| Formula | Space group | Theory | Result |
|---|---|---|---|
| La2MgIn5 | I4/mmm | DFT-r2SCAN | mean La Bader volume 24.6 Å3; mean Mg Bader volume 12.0 Å3; mean In Bader volume 30.7 Å3 |
| MnAl2Te4 | Pnma | r2SCAN+rVV10 | mean Mn Bader volume 14.1 Å3; mean Al Bader volume 8.8 Å3; mean Te Bader volume 43.0 Å3 |
| La4Cu3MoO12 | P2_1/m | r2SCAN+U | mean La Bader volume 18.2 Å3; mean Cu Bader volume 13.3 Å3; mean Mo Bader volume 9.9 Å3; mean O Bader volume 14.7 Å3 |
| RaGdFe2O5 | P4/mmm | r2SCAN+U | mean Ra Bader volume 24.0 Å3; mean Gd Bader volume 13.9 Å3; mean Fe Bader volume 9.5 Å3; mean O Bader volume 12.6 Å3 |
| FeSb2F8 | P-1 | r2SCAN+U+rVV10 | mean Fe Bader volume 9.8 Å3; mean Sb Bader volume 17.4 Å3; mean F Bader volume 14.2 Å3 |
| BaSr2Ir | Cm | r2SCAN+rVV10 | mean Ba Bader volume 43.0 Å3; mean Sr Bader volume 42.3 Å3; mean Ir Bader volume 49.3 Å3 |
| Ni15GaSb4 | P4/mmm | DFT-r2SCAN | mean Ni Bader volume 11.3 Å3; mean Ga Bader volume 11.4 Å3; mean Sb Bader volume 16.1 Å3 |
| FeNi5Pt2 | Pbam | DFT-r2SCAN | mean Fe Bader volume 9.8 Å3; mean Ni Bader volume 10.5 Å3; mean Pt Bader volume 17.1 Å3 |
| Sr3Pb3Cu3O8Cl | Pm | r2SCAN+U+rVV10 | mean Sr Bader volume 16.6 Å3; mean Pb Bader volume 22.5 Å3; mean Cu Bader volume 11.4 Å3; mean O Bader volume 13.3 Å3; mean Cl Bader volume 29.2 Å3 |
| La6In2NF | Fm-3m | r2SCAN+rVV10 | mean La Bader volume 26.2 Å3; mean In Bader volume 42.2 Å3; mean N Bader volume 13.4 Å3; mean F Bader volume 11.3 Å3 |
| Sn4AsTe7 | P-3m1 | r2SCAN+rVV10 | mean Sn Bader volume 23.7 Å3; mean As Bader volume 21.4 Å3; mean Te Bader volume 36.6 Å3 |
| Nb2Ru2Zn | Cmcm | DFT-r2SCAN | mean Nb Bader volume 13.8 Å3; mean Ru Bader volume 18.0 Å3; mean Zn Bader volume 12.7 Å3 |
| Y3Mg3RhIrCu | P-6 | DFT-r2SCAN | mean Y Bader volume 16.6 Å3; mean Mg Bader volume 7.8 Å3; mean Rh Bader volume 36.7 Å3; mean Ir Bader volume 38.5 Å3; mean Cu Bader volume 37.7 Å3 |
| FeAl5 | I4/mcm | DFT-r2SCAN | mean Fe Bader volume 30.2 Å3; mean Al Bader volume 12.8 Å3 |
| NaLiHgO2 | P3m1 | DFT-r2SCAN | mean Na Bader volume 7.9 Å3; mean Li Bader volume 3.2 Å3; mean Hg Bader volume 20.3 Å3; mean O Bader volume 15.9 Å3 |
| Ti6O2N | P-31m | DFT-r2SCAN | mean Ti Bader volume 13.0 Å3; mean O Bader volume 10.0 Å3; mean N Bader volume 11.2 Å3 |
| Cm5Nb2O12 | C2/m | DFT-r2SCAN | average QTAIM atomic volume of Cm 17.6 Å3; mean Nb Bader volume 9.5 Å3; mean O Bader volume 14.1 Å3 |
| LiLuCu2F8 | I422 | r2SCAN+U | mean Li Bader volume 3.6 Å3; mean Lu Bader volume 11.1 Å3; mean Cu Bader volume 9.6 Å3; mean F Bader volume 12.8 Å3 |
| Pu2Br2Cl3 | C2/m | r2SCAN+U | mean Pu Bader volume 21.5 Å3; mean Br Bader volume 32.9 Å3; mean Cl Bader volume 27.0 Å3 |
| Ti6AlC4 | Cmcm | DFT-r2SCAN | mean Ti Bader volume 9.6 Å3; mean Al Bader volume 22.3 Å3; mean C Bader volume 13.3 Å3 |
| CuCoSiS4 | Imma | DFT-r2SCAN | mean Cu Bader volume 13.3 Å3; mean Co Bader volume 9.2 Å3; mean Si Bader volume 5.6 Å3; mean S Bader volume 20.2 Å3 |
| Cu3Mo2O8(OH)2 | P-1 | r2SCAN+U | mean Cu Bader volume 9.3 Å3; mean Mo Bader volume 11.1 Å3; mean O Bader volume 15.3 Å3; mean H Bader volume 2.1 Å3 |
| BaNi2Sn2 | C2/m | DFT-r2SCAN | mean Ba Bader volume 27.3 Å3; mean Ni Bader volume 16.9 Å3; mean Sn Bader volume 27.7 Å3 |
| ZrNi2Al3 | P6/mmm | DFT-r2SCAN | mean Zr Bader volume 15.4 Å3; mean Ni Bader volume 23.2 Å3; mean Al Bader volume 8.5 Å3 |
| Li2AuGa | F-43m | DFT-r2SCAN | mean Li Bader volume 3.5 Å3; mean Au Bader volume 31.8 Å3; mean Ga Bader volume 20.0 Å3 |
| La5Sn3Br | P6_3/mcm | DFT-r2SCAN | mean La Bader volume 26.1 Å3; mean Sn Bader volume 43.0 Å3; mean Br Bader volume 28.0 Å3 |
| Na2Cr2TaSe6 | C2/m | DFT-r2SCAN | mean Na Bader volume 9.7 Å3; mean Cr Bader volume 10.9 Å3; mean Ta Bader volume 14.1 Å3; mean Se Bader volume 32.6 Å3 |
| MnAlO3 | P-1 | r2SCAN+U | mean Mn Bader volume 7.9 Å3; mean Al Bader volume 3.2 Å3; mean O Bader volume 12.0 Å3 |
| Mo2O4(SO4) | P2_1 | r2SCAN+U | mean Mo Bader volume 9.9 Å3; mean S Bader volume 3.5 Å3; mean O Bader volume 15.5 Å3 |
| Er4Ir7Ge6 | Im-3m | DFT-r2SCAN | mean Er Bader volume 13.7 Å3; mean Ir Bader volume 19.8 Å3; mean Ge Bader volume 15.5 Å3 |
| C6H11AlCl2O | P-1 | r2SCAN+rVV10 | mean Al Bader volume 4.2 Å3; mean H Bader volume 6.8 Å3; mean C Bader volume 8.0 Å3; mean O Bader volume 14.6 Å3; mean Cl Bader volume 35.0 Å3 |
| C17H13N3O | P-1 | r2SCAN+rVV10 | mean C Bader volume 10.3 Å3; mean H Bader volume 6.2 Å3; mean O Bader volume 15.2 Å3; mean N Bader volume 16.6 Å3 |